Computed values

We ran r2SCAN+SOC on FrMgAuS₂ (Cmme) and found that its valence spin splitting is 0.00 meV, its valence spin splitting coefficient α is 0.00 eV Å, its conduction spin splitting is 0.00 meV and its conduction spin splitting coefficient α is 0.00 eV Å. We ran r2SCAN+rVV10 on AgInZrBr6 (P-31c) and found that its field gradient Vzz (Ag) is 0.63 ×10²¹ V/m², its field gradient's asymmetry (Ag) is 0.00, its field gradient Vzz (In) is 0.32 ×10²¹ V/m², its field gradient's asymmetry (In) is 0.00, its quadrupole coupling size (In) is 5.89 MHz and its highest NQR line (In) is 0.982 MHz.